Formula & Space group & Case & Method & Result & observed \\
\hline
post-perovskite MgSiO3 & - & +1% [010] uniaxial strain & DD-r2SCANH & calculated E_g^dir 8.893 eV & unstrained MgSiO3 (enstatite, Pbca): band gap = 8.8 eV (300 K, normal-incidence specular reflectance) \\
Ca2MgIr4Sn3 & P-4m2 & - & r2SCAN & cell volume per atom 20.9 Å³ per atom & - \\
AgIn4SnSe8 & R3m & - & r2SCAN+rVV10 & average Bader volume per Ag atom 24.0 Å3; average Bader volume per In atom 18.5 Å3; average Bader volume per Sn atom 19.0 Å3; average Bader volume per Se atom 31.8 Å3 & - \\
YMoN3 & C2/c & at 600 K & r2SCAN & median free path of the heat carriers 12 nm; thermal-conductivity-weighted median phonon group velocity 3.0 km s⁻¹; median phonon scattering time for heat-carrying modes 3.8 ps & - \\
Sr3In8 & Immm & - & r2SCAN & orbital-resolved DOS at E_F for Sr 4d (eV⁻¹ per Sr atom) 0.39; orbital-resolved DOS at E_F for In 5s (eV⁻¹ per In atom) 0.041; orbital-resolved DOS at E_F for In 5p (eV⁻¹ per In atom) 0.30 & - \\
RuAu2Zn5 & I4/mmm & - & r2SCAN & enthalpy of formation -0.17 eV atom⁻¹ & - \\
Bi3Se4 & R-3m & - & r2SCAN+rVV10 & thermal expansion coefficient along the a axis at 300 K 2.7 ppm/°C; b-axis CTE at 300 K 2.7 ppm/°C; lattice thermal expansion coefficient (1/c)(dc/dT) at 300 K 51.0 ppm/°C & - \\
I4/mmm Ba2ZrO4(110) on P-4m2 CdZnTe2(100) [zincblende (110)] & - & - & r2SCAN+rVV10 with HSE06 band edges & barrier height for holes going from Ba2ZrO4 to CdZnTe2 -1.91 eV; barrier height for electrons going from CdZnTe2 to Ba2ZrO4 1.17 eV & - \\
AgO & P42/m & (121)-oriented surface & r2SCAN & surface energy 0.61 J m-2 & - \\
CaZn2Al2 & I4/mmm & - & r2SCAN & lightness (L*) 80; a* -3; CIELAB yellow-blue coordinate b* -2; CIELAB chroma 3 & - \\
Hf6ZnAl & P4/mmm & - & r2SCAN & average Bader volume per Hf atom 19.6 Å3; average Bader volume per Zn atom 20.8 Å3; average Bader volume per Al atom 21.2 Å3 & - \\
Zr2Pt2GaAs & I-42d & - & PBEsol & wavenumber of the lowest-lying optical phonon at the Brillouin zone centre (negative if imaginary) 90.02 cm-1 & - \\
R-3c Ga2O3 (01-12) on P3221 SiO2 (10-10) & - & - & r2SCAN+rVV10 & minimum distance across the interface d_min 1.64 Å & - \\
PdZn5 & Pmmn & - & r2SCAN & average Bader volume per Pd atom 17.6 Å3; average Bader volume per Zn atom 13.2 Å3 & - \\
La16Au24Al7I & Cm & - & r2SCAN & K_0 77 GPa & - \\
Mg4CoO5 & P-1 & - & r2SCAN+U & effective mass of electrons 26.00 m_0 & - \\
NiTe2 & Pa-3 & - & r2SCAN & net magnetic moment μ 0.00 μB/atom & - \\
Ag2CdSiS4 & Pmn21 & +1.6% biaxial strain in the (010) plane & PBEsol+D3 & cell volume per atom 21.2 Å³ per atom & - \\
KLiPaSe3 & Cmcm & - & r2SCAN+rVV10 & electron effective mass m_n* (density of states) 9.5 m_0; CB effective density of states at 300 K 7.3e+20 cm⁻³; spacing of the two lowest conduction bands in the spin channel of the CBM 0.00 eV; hole density-of-states effective mass 27 m_0; N_v at 300 K 3.6e+21 cm⁻³; splitting between the top valence band and the next same-spin band 0.00 eV & - \\
TlBeF3 & Pnma & - & r2SCAN shifted to the HSE06 gap & refractive index n (λ → ∞) 1.66; electronic part of the relative permittivity (ε_el) 2.74; refractive index at a wavelength of 589 nm 1.68; Δn(λ → ∞) 0.052; 589 nm birefringence 0.061; Abbe coefficient 35 & - \\
Pna21 ZnGeN2 (010) on P41212 SiO2 (101) & - & - & r2SCAN+rVV10 with HSE06 band edges & barrier height for electrons going from SiO2 to ZnGeN2 -2.74 eV & - \\
NiCu4Ag4 & I4/mmm & - & PET-OMat-S (machine-learned potential) & wavenumber of the lowest-lying optical phonon at the Brillouin zone centre (negative if imaginary) 79.49 cm-1 & - \\
cubic Sr2CaWO6 & - & n-type carriers & r2SCAN + SOC & 900 K Seebeck coefficient when doped to 1e+18 carriers per cubic centimeter -780 μV K⁻¹; 900 K Seebeck coefficient when doped to 1e+19 carriers per cubic centimeter -582 μV K⁻¹; 900 K Seebeck coefficient when doped to 1e+20 carriers per cubic centimeter -384 μV K⁻¹; 900 K Seebeck coefficient when doped to 1e+21 carriers per cubic centimeter -188 μV K⁻¹ & - \\
SrRhCu2 & Pmmn & - & r2SCAN & lightness (L*) 78; a* -2; CIELAB yellow-blue coordinate b* 1; CIELAB chroma 2 & - \\